## CoSnSb (F-43m, cubic)
SCAN results
cell volume V (Z = 4): 234.0 Å³

## HfZrAg (P4/mmm, tetragonal)
PET-MAD-S 1.6 (machine-learned potential) results
unit cell volume (6 atoms): 125.5 Å³

## Hf2NbC2 (C2/m, monoclinic)
DFT-r2SCAN results
conventional cell volume: 286.4 Å³
number of atoms in the cell: 20
volume per atom: 14.32 Å³

## Pt3O8 (R-3)
SevenNet-l3i5 (machine-learned potential) results
unit-cell volume (hexagonal axes, Z = 3): 376.9 Å³

## InAl3As3Sb (Amm2, orthorhombic)
DFT-HSE06 results
unit cell volume: 411.6 Å³
number of atoms in the cell: 16

## alpha-CTa2 (P-3m1)
DFT-PBE results
unit cell volume (Z = 1): 41.96 Å³

## 2H-copper scandium oxide
rigid-ion Morse (force field) results
cell volume V: 101.8 Å³
number of formula units Z: 2
volume per atom: 12.72 Å³

## 4H-zinc(II) sulfide
DFT (LDA) results
volume of the conventional unit cell (8 atoms): 149.7 Å³
volume per atom: 18.71 Å³

## TaNbWZn (I4/mmm, tetragonal)
N12 results
unit cell volume: 259.9 Å³
number of formula units Z: 4

## Nb2O5 (C2/m)
DFT-r2SCAN results
cell volume V (Z = 2): 241.1 Å³

## Pb2WTiO6 (C2/m, monoclinic)
r2SCAN+rVV10 results
cell volume V (Z = 2): 249.0 Å³

## WIn2SbO8 (Cmmm)
DFT-PBEsol results
unit cell volume (Z = 2): 298.4 Å³
volume per atom: 12.43 Å³

## RbCuAlN2 (P-4m2)
DFT-PBE results
volume of the unit cell: 86.10 Å³
number of formula units Z: 1
volume per atom: 17.22 Å³

## barium yttrium tantalate (P4/mmm, tetragonal)
DFT-r2SCAN results
unit cell volume: 152.5 Å³
number of formula units Z: 1

## wurtzite cadmium selenide (P63mc, hexagonal)
TPSS results
volume of the conventional unit cell: 119.1 Å³
number of atoms in the cell: 4

## MgLa2SiO6 (R-3)
SevenNet-0 (machine-learned potential) results
unit-cell volume (hexagonal axes): 342.6 Å³
number of atoms in the cell: 30

## zirconium(IV) chloride (P2/c, monoclinic)
DFT-HSE06 results
unit cell volume (Z = 2): 354.7 Å³

## IrCo4Al5 (P4/mmm, tetragonal)
r2SCAN+rVV10 results
volume of the unit cell (Z = 1): 116.6 Å³

## spinel CdSc2Se4
r2SCAN+rVV10 results
volume of the unit cell: 1416 Å³
number of atoms in the cell: 56

## GaBNP (P3m1)
DFT-PBEsol results
conventional cell volume (Z = 1): 46.81 Å³

## BaSrMg4In2Ga2 (Amm2, orthorhombic)
DFT (LDA) results
cell volume: 504.2 Å³
number of formula units Z: 2

## manganese(II) telluride (Fm-3m, cubic)
DFT-PBEsol results
remark: not the ground state
unit-cell volume: 175.9 Å³
number of formula units Z: 4

## CsSmCdSe3 (Cmcm, orthorhombic)
DFT-PBEsol results
conventional cell volume (24 atoms): 752.9 Å³

## Ta2Ir (I4/mmm, tetragonal)
DFT-r2SCAN results
cell volume: 101.1 Å³
number of formula units Z: 2
volume per atom: 16.84 Å³